Computed values

crystal; symmetry; theory; result
Sr2Cu2TiSe5; C2/m; PET-OMat-S (machine-learned potential); "unit-cell volume 464.7 Å³; number of formula units Z 2"
Cs3Bi2I6Cl3; P-3m1; revTPSS; unit-cell volume (Z = 1) 614.3 Å³
Y4OTe5; C2/m; MACE-MPA-0 (machine-learned potential); unit-cell volume (Z = 2) 758.6 Å³
BaSr5O6; P-62m; MACE-MPA-0 (machine-learned potential); "unit-cell volume (12 atoms) 218.8 Å³; volume per atom 18.24 Å³"